Simulation summary

We ran DFT-r2SCAN on UNa2S3 in C2/m and found that its energy above hull is 0.0 meV/atom, its cohesive energy is 4.47 eV/atom, its states at Fermi level is 0.16 per eV per atom, its unenhanced Sommerfeld coefficient is 2.22 mJ/(mol K²), its density is 4.54 g/cm³ and its formation energy with spin-orbit coupling is -1.723 eV/atom.
We ran DFT-r2SCAN on MgZnAl$_4$ in Pmmm, No. 47 and found that its energy above hull is 83 meV/atom, its cohesive energy is 2.89 eV/atom, its states at Fermi level is 0.37 per eV per atom, its unenhanced Sommerfeld coefficient is 5.28 mJ/(mol K²) and its density is 3.26 g/cm³.
We ran DFT-r2SCAN on V$_2$WMo$_3$ in Cmmm, No. 65 and found that its energy above hull is 21 meV/atom, its cohesive energy is 5.80 eV/atom, its states at Fermi level is 0.48 per eV per atom, its unenhanced Sommerfeld coefficient is 6.78 mJ/(mol K²), its density is 10.69 g/cm³ and its formation energy with spin-orbit coupling is -0.098 eV/atom.
When La$_2$MgZn$_4$In$_3$ in P$\bar{4}$m2, No. 115 is calculated with DFT-r2SCAN, the energy above hull is 22 meV/atom, the cohesive energy is 2.72 eV/atom, the states at Fermi level is 0.35 per eV per atom, the unenhanced Sommerfeld coefficient is 8.2 mJ/(mol K²) and the density is 6.61 g/cm³.
When Sc$_3$Zn$_7$Ga$_2$ in R$\bar{3}$m, No. 166 is calculated with DFT-r2SCAN, the energy above hull is 117 meV/atom, the cohesive energy is 2.67 eV/atom, the states at Fermi level is 0.60 per eV per atom, the unenhanced Sommerfeld coefficient is 17.0 mJ/(mol K²) and the density is 6.18 g/cm³.
We ran DFT-r2SCAN on CaAg$_3$In$_3$ in Pmmn, No. 59 and found that its energy above hull is 48 meV/atom, its cohesive energy is 2.79 eV/atom, its states at Fermi level is 0.29 per eV per atom, its unenhanced Sommerfeld coefficient is 4.83 mJ/(mol K²) and its density is 7.28 g/cm³.
When Cu$_5$NiS$_4$ in Pmmn, No. 59 is calculated with DFT-r2SCAN, the energy above hull is 64 meV/atom, the cohesive energy is 3.83 eV/atom, the states at Fermi level is 0.40 per eV per atom, the unenhanced Sommerfeld coefficient is 9.4 mJ/(mol K²) and the density is 5.38 g/cm³.
When PaPuBr$_6$ in C2/m, No. 12 is calculated with r2SCAN+rVV10, the energy above hull is 58 meV/atom, the cohesive energy is 4.16 eV/atom, the states at Fermi level is 0.48 per eV per atom, the unenhanced Sommerfeld coefficient is 9.12 mJ/(mol K²), the density is 5.51 g/cm³ and the formation energy with spin-orbit coupling is -1.696 eV/atom.
We ran DFT-r2SCAN on Sr$_2$Ir$_3$CuSb$_4$ in P$\bar{4}$m2, No. 115 and found that its energy above hull is 62 meV/atom, its cohesive energy is 4.46 eV/atom, its states at Fermi level is 0.46 per eV per atom, its unenhanced Sommerfeld coefficient is 10.9 mJ/(mol K²), its density is 9.69 g/cm³ and its formation energy with spin-orbit coupling is -0.541 eV/atom.
We ran DFT-r2SCAN on V12Cr in R-3m and found that its energy above hull is 90 meV/atom, its cohesive energy is 4.49 eV/atom, its states at Fermi level is 0.69 per eV per atom, its unenhanced Sommerfeld coefficient is 21.1 mJ/(mol K²) and its density is 6.20 g/cm³.
When Ni$_2$IrSb$_6$ in P$\bar{3}$1m, No. 162 is calculated with DFT-r2SCAN, the energy above hull is 69 meV/atom, the cohesive energy is 3.75 eV/atom, the states at Fermi level is 0.29 per eV per atom, the unenhanced Sommerfeld coefficient is 6.12 mJ/(mol K²), the density is 8.90 g/cm³ and the formation energy with spin-orbit coupling is -0.226 eV/atom.
When Y3Ge4 in Cmcm is calculated with DFT-r2SCAN, the energy above hull is 0.0 meV/atom, the cohesive energy is 4.85 eV/atom, the states at Fermi level is 0.28 per eV per atom, the unenhanced Sommerfeld coefficient is 4.62 mJ/(mol K²) and the density is 5.97 g/cm³.
We ran DFT-r2SCAN on Ca$_2$ScS$_3$ in P$\bar{3}$m1, No. 164 and found that its energy above hull is 42 meV/atom, its cohesive energy is 5.15 eV/atom, its states at Fermi level is 0.28 per eV per atom, its unenhanced Sommerfeld coefficient is 3.96 mJ/(mol K²) and its density is 2.93 g/cm³.
When Ir$_3$InAl$_2$ in P4/mmm, No. 123 is calculated with DFT-r2SCAN, the energy above hull is 17 meV/atom, the cohesive energy is 5.90 eV/atom, the states at Fermi level is 0.30 per eV per atom, the unenhanced Sommerfeld coefficient is 4.20 mJ/(mol K²), the density is 14.17 g/cm³ and the formation energy with spin-orbit coupling is -0.715 eV/atom.
When Fe2Pt in C2/m is calculated with DFT-r2SCAN, the energy above hull is 53 meV/atom, the cohesive energy is 5.20 eV/atom, the states at Fermi level is 0.66 per eV per atom, the unenhanced Sommerfeld coefficient is 4.65 mJ/(mol K²), the density is 12.84 g/cm³ and the formation energy with spin-orbit coupling is -0.189 eV/atom.
When V5Si3B in P63/mcm is calculated with DFT-r2SCAN, the energy above hull is 1 meV/atom, the cohesive energy is 5.52 eV/atom, the states at Fermi level is 0.56 per eV per atom, the unenhanced Sommerfeld coefficient is 11.97 mJ/(mol K²) and the density is 5.43 g/cm³.
We ran DFT-r2SCAN on Sr2PdAu in P21/m and found that its energy above hull is 0.0 meV/atom, its cohesive energy is 3.51 eV/atom, its states at Fermi level is 0.39 per eV per atom, its unenhanced Sommerfeld coefficient is 3.68 mJ/(mol K²), its density is 7.00 g/cm³ and its formation energy with spin-orbit coupling is -0.732 eV/atom.
When Sr$_3$Ir$_8$B$_6$ in Fmmm, No. 69 is calculated with DFT-r2SCAN, the energy above hull is 9 meV/atom, the cohesive energy is 6.49 eV/atom, the states at Fermi level is 0.20 per eV per atom, the unenhanced Sommerfeld coefficient is 8.0 mJ/(mol K²), the density is 12.87 g/cm³ and the formation energy with spin-orbit coupling is -0.613 eV/atom.
When Cs3Ag2PdCl9 in P-3m1 is calculated with r2SCAN+rVV10, the energy above hull is 4 meV/atom, the cohesive energy is 3.11 eV/atom, the states at Fermi level is 0.18 per eV per atom, the unenhanced Sommerfeld coefficient is 6.5 mJ/(mol K²) and the density is 4.40 g/cm³.
When VRu2Zn in Cmcm is calculated with DFT-r2SCAN, the energy above hull is 29 meV/atom, the cohesive energy is 4.96 eV/atom, the states at Fermi level is 0.69 per eV per atom, the unenhanced Sommerfeld coefficient is 6.48 mJ/(mol K²) and the density is 9.99 g/cm³.
When Rb4CePa3S12 in Im-3m is calculated with r2SCAN+rVV10, the energy above hull is 56 meV/atom, the cohesive energy is 5.00 eV/atom, the states at Fermi level is 0.34 per eV per atom, the unenhanced Sommerfeld coefficient is 16.2 mJ/(mol K²), the density is 4.44 g/cm³ and the formation energy with spin-orbit coupling is -1.749 eV/atom.
We ran DFT-r2SCAN on Ti$_2$MnNiRh$_2$Al$_2$ in P$\bar{4}$m2, No. 115 and found that its energy above hull is 0.0 meV/atom, its cohesive energy is 5.19 eV/atom, its states at Fermi level is 0.36 per eV per atom, its unenhanced Sommerfeld coefficient is 6.80 mJ/(mol K²) and its density is 7.35 g/cm³.
When BaRhO$_3$ in P6$_3$/mmc, No. 194 is calculated with DFT-r2SCAN, the energy above hull is 5 meV/atom, the cohesive energy is 5.06 eV/atom, the states at Fermi level is 0.47 per eV per atom, the unenhanced Sommerfeld coefficient is 5.55 mJ/(mol K²) and the density is 6.69 g/cm³.
We ran DFT-r2SCAN on Cu2NiSe4 in P-1 and found that its energy above hull is 64 meV/atom, its cohesive energy is 3.41 eV/atom, its states at Fermi level is 0.49 per eV per atom, its unenhanced Sommerfeld coefficient is 8.12 mJ/(mol K²) and its density is 6.63 g/cm³.